formula & space group & functional & yttrium 4d density of states at the Fermi energy per eV per yttrium atom & iridium 5d density of states at the Fermi energy per eV per iridium atom & copper 3d density of states at the Fermi energy per eV per copper atom \\
\hline
CuIrY & No. 74 & r2SCAN meta-GGA & 0.46 & 0.43 & 0.12 \\